Simulation summary

| Crystal | Space group | Case | Theory | Remark | Result | lab value |
|---|---|---|---|---|---|---|
| BaRh3Al2 | P6/mmm | - | PBEsol+DMFT | doubtful: differences from other cells or methods may come from unequal k-meshes, smearings or other settings | electronic heat capacity coefficient γ 5.874 mJ/(mol K²) | - |
| D022 VPd3 | - | - | PBEsol+DMFT | not the ground state | electronic heat capacity coefficient γ 14.244 mJ/(mol K²) | - |
| Sc5Zn4Ga | P4/mmm | - | DFT-r2SCAN | - | energy above hull 7 meV/atom; cohesive energy 3.35 eV/atom; states at Fermi level 0.70 per eV per atom; unenhanced Sommerfeld coefficient 16.6 mJ/(mol K²); density 4.99 g/cm³ | - |
| La2CoIr3Si4 | P-4m2 | - | DFT-r2SCAN | - | energy above hull 0.0 meV/atom; cohesive energy 6.27 eV/atom; states at Fermi level 0.37 per eV per atom; unenhanced Sommerfeld coefficient 8.6 mJ/(mol K²); density 9.79 g/cm³; formation energy with spin-orbit coupling -0.998 eV/atom | - |
| Sr3Te2Se | P-3m1 | - | r²SCAN+rVV10 | - | vibrational entropy (50 K) 40.2 J/(mol K); vibrational entropy (100 K) 111.0 J/(mol K); vibrational entropy (200 K) 204.0 J/(mol K); vibrational entropy (298 K) 261.6 J/(mol K); vibrational entropy (600 K) 365.4 J/(mol K); vibrational entropy (1000 K) 441.6 J/(mol K) | - |
| Zr4CoPd | P4/mcc | - | DFT-r2SCAN | - | energy above hull 19 meV/atom; cohesive energy 5.60 eV/atom; states at Fermi level 1.07 per eV per atom; unenhanced Sommerfeld coefficient 15.18 mJ/(mol K²); density 7.64 g/cm³ | - |
| LaCuN3 | R-3m | on the lattice of LaCuO3 | PBEsol+DMFT | - | electronic heat capacity coefficient γ 6.935 mJ/(mol K²) | - |
| Ni | P63/mmc | - | DFT-r2SCAN | - | energy above hull 17 meV/atom; cohesive energy 4.64 eV/atom; states at Fermi level 1.30 per eV per atom; unenhanced Sommerfeld coefficient 3.07 mJ/(mol K²); density 9.24 g/cm³ | Ni (Fm-3m): cohesive energy 4.46 eV per atom (heat of atomization), Sommerfeld coefficient 7.3 mJ/(mol K²) (calorimetry); Ni (cubic, Fm-3m): density 8.9 g/cm³ (293 K) |
| LaTi3O7 | P21/m | - | r²SCAN+U | - | isochoric heat capacity (50 K) 26 J/(mol K); isochoric heat capacity (100 K) 79 J/(mol K); isochoric heat capacity (200 K) 165 J/(mol K); isochoric heat capacity (298 K) 210 J/(mol K); isochoric heat capacity (600 K) 255 J/(mol K); isochoric heat capacity (1000 K) 267 J/(mol K) | - |
| TiIr3Al2 | P4/mmm | - | DFT-r2SCAN | - | energy above hull 32 meV/atom; cohesive energy 6.57 eV/atom; states at Fermi level 0.31 per eV per atom; unenhanced Sommerfeld coefficient 4.44 mJ/(mol K²); density 13.48 g/cm³; formation energy with spin-orbit coupling -1.010 eV/atom | - |
| Sc4GaN5 | Immm | - | PET-OMAD-S (machine-learned potential) | - | lowest optical phonon at the zone centre (negative if imaginary) 100.9 cm⁻¹; mean linear thermal expansion coefficient at 300 K 10.58 10⁻⁶/K; mean Grüneisen parameter at 300 K 2.145; heat capacity at constant pressure at 300 K 195.5 J/(mol K); entropy at 298.15 K 171.1 J/(mol K) | - |
| Sr2Ir3CuAs4 | P-4m2 | - | DFT-r2SCAN | - | energy above hull 106 meV/atom; cohesive energy 4.66 eV/atom; states at Fermi level 0.53 per eV per atom; unenhanced Sommerfeld coefficient 12.4 mJ/(mol K²); density 9.77 g/cm³; formation energy with spin-orbit coupling -0.616 eV/atom | - |
| 2H-PbI2 | P-3m1 | - | r²SCAN+rVV10 | - | vibrational entropy (50 K) 48.3 J/(mol K); vibrational entropy (100 K) 92.1 J/(mol K); vibrational entropy (200 K) 141.6 J/(mol K); vibrational entropy (298 K) 171.3 J/(mol K); vibrational entropy (600 K) 223.2 J/(mol K); vibrational entropy (1000 K) 261.3 J/(mol K) | standard entropy 174.9 J/(mol K) (hexagonal, 298 K) |
| Ba3Mg3Zn8 | Immm | - | DFT-r2SCAN | - | energy above hull 53 meV/atom; cohesive energy 1.80 eV/atom; states at Fermi level 0.47 per eV per atom; unenhanced Sommerfeld coefficient 15.4 mJ/(mol K²); density 5.03 g/cm³ | - |
| MgCdS2 | P-4m2 | - | DFT-r2SCAN | - | vibrational entropy (50 K) 16.4 J/(mol K); vibrational entropy (100 K) 42.4 J/(mol K); vibrational entropy (200 K) 88.4 J/(mol K); vibrational entropy (298 K) 122.8 J/(mol K); vibrational entropy (600 K) 188.8 J/(mol K); vibrational entropy (1000 K) 238.8 J/(mol K) | - |
| EuNi6S8 | R-3 | - | DFT-r2SCAN | - | energy above hull 92 meV/atom; cohesive energy 4.24 eV/atom; states at Fermi level 0.40 per eV per atom; unenhanced Sommerfeld coefficient 14.2 mJ/(mol K²); density 5.09 g/cm³ | - |
| RhGa6 | C2/c | - | DFT-r2SCAN | - | energy above hull 82 meV/atom; cohesive energy 3.40 eV/atom; states at Fermi level 0.32 per eV per atom; unenhanced Sommerfeld coefficient 5.25 mJ/(mol K²); density 7.59 g/cm³ | - |
| a-Si11Ta21W68 | - | - | DFT-r2SCAN | a learned potential made the glass | states at Fermi level 0.62 per eV per atom; bare Sommerfeld coefficient 1.8 ×10⁻⁴ k_B/K per atom | - |
| NaBa3PdO6 | R-3c | - | DFT-r2SCAN | - | vibrational entropy (50 K) 25 J/(mol K); vibrational entropy (100 K) 85 J/(mol K); vibrational entropy (200 K) 198 J/(mol K); vibrational entropy (298 K) 287 J/(mol K); vibrational entropy (600 K) 463 J/(mol K); vibrational entropy (1000 K) 600 J/(mol K) | - |
| LaAu4Zn2Al | R-3m | - | DFT-r2SCAN | - | energy above hull 69 meV/atom; cohesive energy 3.53 eV/atom; states at Fermi level 0.32 per eV per atom; unenhanced Sommerfeld coefficient 6.08 mJ/(mol K²); density 11.73 g/cm³; formation energy with spin-orbit coupling -0.530 eV/atom | - |
| W2Al3Ge | P1 | - | DFT-r2SCAN | - | energy above hull 48 meV/atom; cohesive energy 5.19 eV/atom; states at Fermi level 0.23 per eV per atom; unenhanced Sommerfeld coefficient 3.18 mJ/(mol K²); density 9.61 g/cm³; formation energy with spin-orbit coupling -0.078 eV/atom | - |
| Cs2ZnH4 | Pnma | - | DFT-r2SCAN | - | vibrational entropy (50 K) 44.1 J/(mol K); vibrational entropy (100 K) 88.2 J/(mol K); vibrational entropy (200 K) 146.3 J/(mol K); vibrational entropy (298 K) 187.6 J/(mol K); vibrational entropy (600 K) 277.9 J/(mol K); vibrational entropy (1000 K) 356.3 J/(mol K) | - |
| Pt6InGe | P4/mmm | - | DFT-r2SCAN | - | energy above hull 48 meV/atom; cohesive energy 5.39 eV/atom; states at Fermi level 0.50 per eV per atom; unenhanced Sommerfeld coefficient 9.52 mJ/(mol K²); density 17.99 g/cm³; formation energy with spin-orbit coupling -0.314 eV/atom | - |
| TaMnPd14 | P4/mmm | - | DFT-r2SCAN | - | energy above hull 27 meV/atom; cohesive energy 4.54 eV/atom; states at Fermi level 0.78 per eV per atom; unenhanced Sommerfeld coefficient 29.3 mJ/(mol K²); density 11.94 g/cm³; formation energy with spin-orbit coupling -0.255 eV/atom | - |
| Nb11Co4Ir9 | Cmmm | - | DFT-r2SCAN | - | energy above hull 25 meV/atom; cohesive energy 6.86 eV/atom; states at Fermi level 0.47 per eV per atom; unenhanced Sommerfeld coefficient 26.4 mJ/(mol K²); density 13.65 g/cm³; formation energy with spin-orbit coupling -0.449 eV/atom | - |
| Na2CuF4 | P2_1/c | - | DFT-r2SCAN | - | isochoric heat capacity (50 K) 27.3 J/(mol K); isochoric heat capacity (100 K) 79.1 J/(mol K); isochoric heat capacity (200 K) 133.7 J/(mol K); isochoric heat capacity (298 K) 153.3 J/(mol K); isochoric heat capacity (600 K) 168.7 J/(mol K); isochoric heat capacity (1000 K) 172.2 J/(mol K) | - |
| Y2InSn | P4/mmm | - | DFT-r2SCAN | - | energy above hull 124 meV/atom; cohesive energy 4.13 eV/atom; states at Fermi level 0.65 per eV per atom; unenhanced Sommerfeld coefficient 6.12 mJ/(mol K²); density 6.46 g/cm³; formation energy with spin-orbit coupling -0.660 eV/atom | - |
| Mn2Ge | P6_3/mmc | - | DFT-r2SCAN | - | isochoric heat capacity (50 K) 20.4 J/(mol K); isochoric heat capacity (100 K) 47.7 J/(mol K); isochoric heat capacity (200 K) 65.7 J/(mol K); isochoric heat capacity (298 K) 70.5 J/(mol K); isochoric heat capacity (600 K) 73.8 J/(mol K); isochoric heat capacity (1000 K) 74.4 J/(mol K) | - |
| Cr7Ir | P4/mmm | - | PBEsol+DMFT | - | electronic heat capacity coefficient γ 32.264 mJ/(mol K²) | - |
| Ba3Pd2In4 | C2/m | - | DFT-r2SCAN | - | energy above hull 112 meV/atom; cohesive energy 3.22 eV/atom; states at Fermi level 0.65 per eV per atom; unenhanced Sommerfeld coefficient 13.68 mJ/(mol K²); density 6.50 g/cm³ | - |
| CuBC4N4 | P-43m | - | DFT-r2SCAN | - | vibrational entropy (50 K) 24 J/(mol K); vibrational entropy (100 K) 64 J/(mol K); vibrational entropy (200 K) 138 J/(mol K); vibrational entropy (298 K) 198 J/(mol K); vibrational entropy (600 K) 327 J/(mol K); vibrational entropy (1000 K) 435 J/(mol K) | - |
| Au3Pd | P6_3/mmc | - | PBEsol+DMFT | - | electronic heat capacity coefficient γ 2.628 mJ/(mol K²) | - |